First-principles data

r2SCAN meta-GGA run on RhH (Fm-3m), (100) surface, ending in RhH over RhH finished: out-of-plane displacement of outer rhodium atoms (positive away from the slab centre) = -0.09 Å, out-of-plane displacement of outer hydrogen atoms (positive away from the slab centre) = 0.20 Å
SevenNet-l3i5+D3(BJ) (machine-learned potential) run on monoclinic BaGeAs2O8 (C2/m), (001)-plane biaxial strain: -1% (remark: without LO-TO splitting) finished: highest optical phonon frequency at Γ = 887 cm^-1
r2SCAN meta-GGA run on monoclinic Na2In(CO3)(PO4) (P21/m) finished: per-atom electron population of the occupied In(5s) states = 0.5, occupied In 5s band center relative to the valence band maximum = -6.33 eV, per-atom electron population of the occupied In(5p) states = 0.8, occupied In 5p band center relative to the valence band maximum = -4.97 eV, per-atom electron population of the occupied C(2p) states = 1.4, occupied C 2p band center relative to the valence band maximum = -5.56 eV
r2SCAN meta-GGA run on Ni20Ga3B6 (Fm-3m) finished: Im ε_inter at ħω = 0.5 eV = 85, Im ε_inter at ħω = 0.75 eV = 92, Im ε_inter at ħω = 1 eV = 55, Im ε_inter at ħω = 1.25 eV = 31, Im ε_inter at ħω = 1.5 eV = 23, Im ε_inter at ħω = 2 eV = 18
r2SCAN+rVV10 with HSE06 band edges run on α-GeTe (R3m), I substituting for Te (I_Te) (remark: further charges may be stable) finished: donor level (0/+) above E_v = 0.72 eV, donor ionization energy (0/+) = 0.00 eV
r2SCAN meta-GGA run on eta-Ti3NiAl2N(110) slab, Ti2NiAl2N termination above Al finished: electron work function = 3.95 eV
r2SCAN+rVV10 run on MgTe (Pm-3n) finished: shear modulus μ = 7 GPa, Young modulus = 19 GPa
r2SCAN+U run on Er5Mo2O12 (C2) finished: nearest-neighbour bond length d(Mo–O) = 1.87 Å, nearest-neighbour bond length d(Er–O) = 2.18 Å
r2SCAN meta-GGA run on D019 WIr3 (P63/mmc), at 600 K finished: median mean free path of heat-carrying phonons = 16 nm, median group velocity v_g of the heat carriers = 1.7 km s⁻¹, median lifetime of heat-carrying phonons = 9.8 ps
r2SCAN meta-GGA run on tetragonal MoCo3Al2 (P4/mmm) finished: optical reflectivity R at 450 nm = 49 %, optical reflectivity R at 550 nm = 51 %, optical reflectivity R at 633 nm = 52 %, optical reflectivity R at 650 nm = 53 %
r2SCAN+rVV10 run on triclinic GaH2Br5 (P1) finished: volume per atom = 26.6 Å³ per atom
r2SCAN+U run on rhombohedral AcCr3(BO3)4 (R32) finished: net magnetization = 0.15 μB/atom
r2SCAN meta-GGA run on tetragonal Sc2TaAl9 (P4/mmm) finished: electronic density of states at the Fermi level N(E_F) = 0.38 per eV per atom
r2SCAN with HSE06 band edges run on CuAu-ordered Ga2AsP (P-4m2), P on Ga's site finished: zero-phonon line (ZPL) for hole capture at q = 0 = 0.96 eV, relaxation energy for hole capture in charge state 0 = 0.18 eV, average phonon energy for hole capture in charge state 0 = 31 meV, classical activation barrier to radiationless hole capture at a centre of charge 0 = 0.86 eV, luminescence band maximum for radiative capture of a hole by the defect with charge 0 = 0.78 eV, 300 K emission peak width (FWHM) for capture of a VBM hole by the 0 charge state = 0.24 eV
MACE-MPA-0 (machine-learned potential) run on Mn5Co3PtNi (P4mm) finished: polycrystalline shear modulus in the Voigt-Reuss-Hill approximation = 82.65 GPa, Young's modulus (Voigt–Reuss–Hill average) = 214.1 GPa, C11 = 230.8 GPa, C12 = 132.4 GPa, C13 = 152.8 GPa, C33 = 235.9 GPa
r2SCAN meta-GGA run on Y4Ge2SeS (P2/m) finished: Se-site V_zz = -3.41 ×10²¹ V/m², EFG asymmetry parameter η at the Se site = 0.26, S-site V_zz = -1.44 ×10²¹ V/m², EFG asymmetry parameter η at the S site = 0.24, magnitude of the S quadrupole coupling constant = 2.42 MHz, highest pure quadrupole resonance frequency of sulfur = 1.22 MHz
r2SCAN meta-GGA run on monoclinic FeZr4S8 (C2/m) finished: ω_p = 1.81 eV, rms electron group velocity at E_F = 2.68 ×10⁵ m/s, figure of merit ρ_0λ = 44.4 ×10⁻¹⁶ Ω m², minimum plasma energy ħω_p = 1.17 eV, ω_p,max = 2.24 eV, resistivity–mean free path product along the best axis = 29.9 ×10⁻¹⁶ Ω m²
r2SCAN meta-GGA run on monoclinic Li2Ag3PuO6 (C2/m) finished: 1D u_rms(Li) at 298 K = 0.133 Å, 1D u_rms(Ag) at 298 K = 0.115 Å, 1D u_rms(Pu) at 298 K = 0.084 Å, 1D u_rms(O) at 298 K = 0.107 Å
r2SCAN meta-GGA run on Ce5AgSn3 (P63/mcm), (0001) surface, ending in half a plane of Ce2Ag over Ce3Sn3 finished: magnetization integrated within the sphere around each topmost Ce atom = 1.29 μ_B
r2SCAN meta-GGA run on NaTi5Se8 (C2/m) finished: net magnetization = 0.28 μB/atom
r2SCAN meta-GGA run on cubic Ba2YPtO6 (Fm-3m) finished: T_ord (mean field) = 235 K, asymptotic Curie temperature = 235 K, magnon band width = 169 meV
HSE06 hybrid DFT run on Al4MnPd5 (P4/mmm) (remark: not the ground state; doubtful) finished: D(E) averaged from about 0.2 eV below to about 0.2 eV above E_F = 0.302 states/eV per atom
HSE06+SOC run on triclinic Bi3W2SbO12 (P1), holes in the valence band finished: highest power factor normalised by the relaxation time at 300 K = 6.3 ×10¹⁰ W/(m K² s), highest power factor normalised by the relaxation time at 600 K = 8.2 ×10¹⁰ W/(m K² s), highest power factor normalised by the relaxation time at 900 K = 7.4 ×10¹⁰ W/(m K² s)
r2SCAN meta-GGA run on monoclinic ordered SrSmGa0.75Al0.25O4 (Cm) finished: absolute CBM offset between spin channels = 0.00 eV, energy separation to the next conduction band at the CBM = 0.36 eV, closest approach in energy of the top valence band to the next lower band around the VBM = 0.00 eV, effective hole mass m_h* along the direction of smallest mass = 6.97 m₀, m_h* along the heaviest direction = 18.2 m₀, magnitude of the exchange splitting of the valence band edge = 0.00 eV
r2SCAN+rVV10 with HSE06 band edges run on P63/mmc YSF(0001) on P63/mmc Al5C3N(0001) finished: band offset VBM(YSF) − VBM(Al5C3N) = -1.93 eV, band offset CBM(YSF) − CBM(Al5C3N) = -0.698 eV
r2SCAN meta-GGA run on Hf3TeSeS4, free-standing 2D crystal finished: ionisation energy = 6.08 eV
r2SCAN meta-GGA run on NiPd4Pt (P2/m) finished: theoretical fundamental gap including spin–orbit effects = 0.00 eV
r2SCAN+U shifted to the HSE06 gap run on monoclinic U2O5 (C2/c) finished: n_c(589 nm) = 2.04, b-axis refractive index at 589 nm = 2.11, n(589 nm) for E ⊥ bc = 2.17
rev-vdW-DF2 run on rhombohedral Sn2O3 (R-3) finished: volume per atom = 17.4 Å³ per atom
r2SCAN+U run on rhombohedral BiFe2ScO6 (R3) finished: Fe-projected spin moment magnitude from a calculation with spin-orbit coupling = 3.90 μ_B
DFT (PBEsol) run on RbLaSTe (R3m) finished: enthalpy of formation = -1.66 eV per atom
r2SCAN meta-GGA run on hexagonal Sc3Zr3RhTe2 (P-62m) finished: enthalpy of formation = -0.80 eV per atom